DFT results

Formula  Symmetry  Case  Method  Result
cubic NaCa3SiS3  I-43m, cubic  neutral Vac_S defect, S-rich  r²SCAN  E_f 5.04 eV
monoclinic Ca2PuO5  C2/c, monoclinic  -  r²SCAN  abs(m_spin) on Pu (SOC) 1.76 μ_B